Computed values

compound & space group & method & result \\
\hline
ZrPt & Cmcm & GGA-PBEsol & cell volume 149.5 Å³; number of atoms in the cell 8; volume per atom 18.69 Å³ \\
K2SnNbO6 & Fm-3m & GGA-PBEsol & conventional cell volume (40 atoms) 527.7 Å³; volume per atom 13.19 Å³ \\
Al$_{32}$GeSi$_{15}$Te$_{16}$ & P-4 & HSEsol & cell volume (64 atoms) 1658 Å³; volume per atom 25.91 Å³ \\
NbMo$_{15}$ & Pm-3m & r2SCAN+SOC & unit cell volume (16 atoms) 252.1 Å³; volume per atom 15.76 Å³ \\
Zn$_3$BN$_3$ & P4/mmm & SevenNet-l3i5 (machine-learned potential) & unit cell volume (Z = 1) 74.69 Å³; volume per atom 10.67 Å³ \\
Cs$_2$NaCrI$_6$ & P-3m1 & GGA-PBEsol & cell volume V 414.8 Å³; number of formula units Z 1 \\
Ba$_2$CaO$_3$ & Immm & SevenNet-0 (machine-learned potential) & unit cell volume 232.0 Å³; number of formula units Z 2; volume per atom 19.33 Å³ \\
AlBN$_2$ & Pm & rev-vdW-DF2 & unit cell volume (Z = 1) 38.31 Å³ \\
Ba$_3$In$_2$O$_6$ & I4/mmm & GGA-PBEsol & unit cell volume (22 atoms) 381.0 Å³; volume per atom 17.32 Å³ \\
Ga$_4$Se$_3$STe$_2$ & Cm & PET-MAD-S 1.6 (machine-learned potential) & unit cell volume (20 atoms) 563.4 Å³; volume per atom 28.17 Å³ \\
CsLiSe & P4/nmm & GGA-PBEsol & unit-cell volume 167.6 Å³; number of atoms in the cell 6 \\
TiGe$_3$ & Cmcm & GGA-PBEsol & unit cell volume 263.1 Å³; number of formula units Z 4; volume per atom 16.44 Å³ \\